Calculated properties

r2SCAN+U gives Co2FeOsO6 (R3) a formation energy of -1.4 eV per atom.
r2SCAN meta-GGA gives SrRh2Zn9 (I41/amd) a formation energy of -0.3 eV per atom.
BEEF-vdW predicts that Y2ZnGa3 (P3m1) (remark: doubtful: it includes the strain energy of another functional's geometry) has a formation energy of -0.6 eV per atom.
r2SCAN meta-GGA gives HfZrIrCu (F-43m) a formation energy of -0.6 eV per atom.
r2SCAN meta-GGA predicts that TaRhIrGa (I-4m2) has a formation energy of -0.7 eV per atom.
r2SCAN meta-GGA gives YCoIn4 (Cmcm) a formation energy of -0.3 eV per atom.
r2SCAN+rVV10 gives C15H20N4 (C2/m) a formation energy of 0.0 eV per atom.
r2SCAN meta-GGA gives Co2Al2Ge (P3m1) a formation energy of -0.3 eV per atom.
r2SCAN meta-GGA gives SbSAt (P21/m) a formation energy of -0.4 eV per atom.
r2SCAN+U predicts that Pb2CeFeO6 (R3) has a formation energy of -1.9 eV per atom.
MACE-MPA-0 (machine-learned potential) gives CdGa2SiO6 (R3) a formation energy of -2.0 eV per atom.
r2SCAN meta-GGA gives AgZn2AlS4 (I-4) a formation energy of -0.9 eV per atom.
r2SCAN meta-GGA gives MnPd7Au4 (P-1) a formation energy of -0.2 eV per atom.
r2SCAN+rVV10 predicts that ZrAsF (P213) has a formation energy of -2.1 eV per atom.
r2SCAN+rVV10 gives KBiMgBr6 (P312) a formation energy of -1.4 eV per atom.
r2SCAN meta-GGA predicts that BaAu2GaGe (P4/nmm) has a formation energy of -0.6 eV per atom.
r2SCAN+U predicts that CaNiMoO6 (P-6c2) has a formation energy of -1.9 eV per atom.
r2SCAN meta-GGA predicts that CsRbRu2O8 (C2/m) has a formation energy of -1.2 eV per atom.
r2SCAN meta-GGA predicts that MnCo2Ni8 (C2/m) has a formation energy of -0.1 eV per atom.
r2SCAN+rVV10 predicts that GdRhI (P-3m1) has a formation energy of -1.1 eV per atom.
r2SCAN meta-GGA gives CaYCuO3 (Pbcm) a formation energy of -2.8 eV per atom.
MS0 predicts that a sheet of SnInS2Br (P21/m) (1 layer) (remark: doubtful: it includes the strain energy of another functional's geometry) has a formation energy of -0.6 eV per atom.
r2SCAN meta-GGA predicts that MnNi4Ga3 (R-3m) has a formation energy of -0.4 eV per atom.
r2SCAN+rVV10 gives CaYTe2 (R-3m) a formation energy of -1.7 eV per atom.
r2SCAN+rVV10 predicts that K2SnAs2S6 (P-3) has a formation energy of -0.7 eV per atom.
rSCAN predicts that GaAl2As3 (P3m1) (remark: doubtful: it includes the strain energy of another functional's geometry) has a formation energy of -0.6 eV per atom.
r2SCAN+rVV10 predicts that CsLuCdTe3 (Cmcm) has a formation energy of -1.2 eV per atom.
HSE06 hybrid DFT predicts that Rb2PdP2 (Cmcm) has a formation energy of -0.6 eV per atom.
r2SCAN meta-GGA predicts that Ag4SbS5 (I4/m) has a formation energy of -0.1 eV per atom.
HSE06 hybrid DFT predicts that Ba3SrCa2S6 (Cm) has a formation energy of -2.3 eV per atom.
r2SCAN+U gives Ti6CCl14 (Cmce) a formation energy of -1.7 eV per atom.
r2SCAN meta-GGA gives KHg2 (Imma) a formation energy of -0.3 eV per atom. In experiments on it, the formation enthalpy is -20 kcal/mol (298 K).